tetragonal Cu15Al4Sn (space group P4/mmm); r2SCAN meta-GGA; NN Cu–Al separation 2.56 Å; minimum Cu–Cu interatomic distance 2.56 Å; NN Cu–Sn separation 2.63 Å
orthorhombic Ca2Cu4Ga3 (space group Cmce); r2SCAN meta-GGA; NN Cu–Ga separation 2.50 Å; NN Ca–Cu separation 2.87 Å
rhombohedral ZrVMn4 (space group R3m); r2SCAN meta-GGA; minimum Mn–Mn interatomic distance 2.48 Å; NN Zr–Mn separation 2.86 Å; NN V–Mn separation 2.88 Å
monoclinic C9H19BN4O5 (space group Cc); r2SCAN+rVV10; NN H–O separation 0.99 Å; NN C–H separation 1.09 Å; NN H–N separation 1.10 Å; NN B–O separation 1.41 Å; NN O–N separation 1.44 Å; NN C–N separation 1.48 Å